DFT results

- LiPd2Sn (space group Fm-3m): r²SCAN unit cell volume 249.3 Å³, number of atoms in the cell 16, volume per atom 15.58 Å³
- TiSeTe (space group P3m1): rev-vdW-DF2 volume of the unit cell 74.93 Å³, number of atoms in the cell 3, volume per atom 24.98 Å³
- HS (space group P6$_3$mc): rev-vdW-DF2 conventional cell volume (Z = 2) 52.62 Å³, volume per atom 13.16 Å³
- La$_2$PdCuGe$_2$ (space group P$\bar{6}$m2): DFT-LDA unit cell volume 127.5 Å³, number of formula units Z 1
- Zr2Nb2Zn (space group I4/mmm): GGA-PBEsol conventional cell volume (10 atoms) 185.9 Å³, volume per atom 18.59 Å³
- AgInI$_2$ (space group P$\bar{4}$2$_1$m): r²SCAN+rVV10 unit-cell volume (Z = 2) 307.2 Å³
- NbW$_2$Al (space group Fm$\bar{3}$m): GGA-PBE unit cell volume 260.0 Å³, number of formula units Z 4, volume per atom 16.25 Å³
- Hf$_2$SnTe$_6$ (space group C2/m): r²SCAN+D3(BJ) cell volume V 581.4 Å³, number of formula units Z 2, volume per atom 32.30 Å³
- MgRu$_2$O$_6$ (space group P4$_2$/mnm): HSE cell volume V 189.2 Å³, number of formula units Z 2, volume per atom 10.51 Å³
- Sc$_3$Cu$_2$Zn (space group P4/mmm): r²SCAN+D3(BJ)-ATM unit cell volume 103.2 Å³, number of formula units Z 1, volume per atom 17.20 Å³
- MgFe$_2$F$_6$ (space group Pnnm): r²SCAN+U volume of the unit cell 224.8 Å³, number of atoms in the cell 18
- Au8Ge (space group I4/mmm): r²SCAN cell volume (18 atoms) 317.2 Å³, volume per atom 17.62 Å³